DFT results

- K2PdH6 (Fm-3m), on the lattice of Rb2PdH6: HSE06+BSE E_opt (first bright exciton) 3.904 eV, index of refraction at 589 nm (excitons included) 1.971